compound & space group & functional & result \\
\hline
trigonal Zr$_{2}$TaC$_{2}$N & P$\bar{3}$m1 & SevenNet-l3i5 (machine-learned potential) & unit cell volume 73.12 Å³; number of atoms in the cell 6 \\
cubic GeTe & - & DFT (PBEsol) & unit cell volume 204.9 Å³; number of formula units Z 4 \\
rhombohedral CsTe$_{2}$Se$_{6}$ & R$\bar{3}$m & DFT (PBEsol) & unit cell volume (hexagonal axes) 1854 Å³; number of formula units Z 6 \\
TaPt2 & Cmcm & OFR2 & unit cell volume 191.3 Å³; number of atoms in the cell 12 \\
orthorhombic BaAg$_{2}$SnSe$_{4}$ & I222 & DFT (PBEsol) & unit cell volume (16 atoms) 434.5 Å³ \\
TaRh2B2 & P31 & DFT (PBEsol) & unit cell volume (Z = 3) 166.5 Å³ \\
orthorhombic GeH$_{4}$ & Cmcm & DFT-LDA & unit cell volume 150.2 Å³; number of formula units Z 4 \\
Cr3WMo2N6 & Cm & SevenNet-l3i5 (machine-learned potential) & unit cell volume (Z = 2) 222.3 Å³ \\
orthorhombic HfTiO$_{4}$ & Pmn2$_{1}$ & MACE-MPA-0 (machine-learned potential) & unit cell volume 230.8 Å³; number of atoms in the cell 12; volume per atom 19.23 Å³ \\
monoclinic CH$_{4}$N$_{2}$O & P2$_{1}$/c & MACE-MPA-0+D3(BJ) (machine-learned potential) & unit cell volume 307.2 Å³; number of formula units Z 4; volume per atom 9.599 Å³ \\
monoclinic KCrO$_{2}$ & C2/m & r2SCAN meta-GGA & unit cell volume 95.60 Å³; number of atoms in the cell 8; volume per atom 11.95 Å³ \\
trigonal HeCs$_{2}$SiF$_{6}$ & P$\bar{3}$m1 & r2SCAN0 & unit cell volume (10 atoms) 216.7 Å³ \\